* NaHfZrTe3 (R3m, #160): DFT (PBEsol) unit cell volume (hexagonal axes) 455.0 Å³, number of formula units Z 3, volume per atom 25.28 Å³
* Sb4SeS3Te2 (Pm): PET-OMat-S+D3(BJ) (machine-learned potential) unit cell volume 267.6 Å³, number of formula units Z 1
* NaCu2VO4 (I-42m, #121): r2SCAN+U+rVV10 unit cell volume 194.2 Å³, number of atoms in the cell 16, volume per atom 12.14 Å³
* Ti2CdPb (Pmmm): DFT (PBE) unit cell volume 79.52 Å³, number of atoms in the cell 4